{"compound": "FeMg₃Si₄O₁₂", "space_group": "Pm, no. 6", "system": "point defect Hᵢ", "method": "r2SCAN+U", "single-atom hydrogen binding energy in the host [eV]": -3.05, "excess volume of the cell with one added H atom over the pristine cell [Å3]": 2.4, "net spin moment change of the simulation cell after inserting one hydrogen atom [Bohr magnetons]": 1}
{"compound": "Ga₃CaSi", "space_group": "I4mm, no. 107", "system": "point defect Hᵢ", "method": "r²SCAN", "remark": "in a cell of 10 atoms", "single-atom hydrogen binding energy in the host [eV]": -0.46, "excess volume of the cell with one added H atom over the pristine cell [Å3]": 13.6}
{"compound": "Bi₂GaLa", "space_group": "P6/mmm, no. 191", "system": "point defect Hᵢ", "method": "r2SCAN+rVV10", "single-atom hydrogen binding energy in the host [eV]": -0.30, "excess volume of the cell with one added H atom over the pristine cell [Å3]": 6.2, "net spin moment change of the simulation cell after inserting one hydrogen atom [Bohr magnetons]": 0.00}